Computed values

According to r2SCAN+rVV10, Cs3BAs2 (No. 15) has a one-dimensional rms displacement of Cs atoms at 298 K of 0.180 angstrom, a one-dimensional rms displacement of B atoms at 298 K of 0.145 angstrom and a one-dimensional rms displacement of As atoms at 298 K of 0.170 angstrom.
According to DFT-r2SCAN, scheelite-type scandium vanadate has a one-dimensional rms displacement of Sc atoms at 298 K of 0.072 angstrom, a one-dimensional rms displacement of V atoms at 298 K of 0.067 angstrom and a one-dimensional rms displacement of O atoms at 298 K of 0.084 angstrom.
According to DFT-r2SCAN, Hf(CN2)2 (hafnium carbodiimide) (No. 60) has a one-dimensional rms displacement of Hf atoms at 298 K of 0.081 angstrom, a one-dimensional rms displacement of C atoms at 298 K of 0.106 angstrom and a one-dimensional rms displacement of N atoms at 298 K of 0.122 angstrom.
At the DFT-r2SCAN level, AcOCl (P4/nmm) shows a one-dimensional rms displacement of Ac atoms at 298 K of 0.075 angstrom, a one-dimensional rms displacement of O atoms at 298 K of 0.086 angstrom and a one-dimensional rms displacement of Cl atoms at 298 K of 0.112 angstrom.
According to DFT-r2SCAN, HfCu4S4 (No. 121) has a one-dimensional rms displacement of Cu atoms at 298 K of 0.129 angstrom, a one-dimensional rms displacement of Hf atoms at 298 K of 0.072 angstrom and a one-dimensional rms displacement of S atoms at 298 K of 0.095 angstrom.
At the DFT-r2SCAN level, RbErO2 (R-3m) shows a one-dimensional rms displacement of Rb atoms at 298 K of 0.103 angstrom, a one-dimensional rms displacement of Er atoms at 298 K of 0.065 angstrom and a one-dimensional rms displacement of O atoms at 298 K of 0.079 angstrom.
According to DFT-r2SCAN, PtRb2H6 (No. 225) has a one-dimensional rms displacement of Rb atoms at 298 K of 0.161 angstrom, a one-dimensional rms displacement of Pt atoms at 298 K of 0.138 angstrom and a one-dimensional rms displacement of H atoms at 298 K of 0.206 angstrom.
According to DFT-r2SCAN, NbCuO3F (No. 2) has a one-dimensional rms displacement of Cu atoms at 298 K of 0.091 angstrom, a one-dimensional rms displacement of Nb atoms at 298 K of 0.067 angstrom, a one-dimensional rms displacement of O atoms at 298 K of 0.095 angstrom and a one-dimensional rms displacement of F atoms at 298 K of 0.103 angstrom.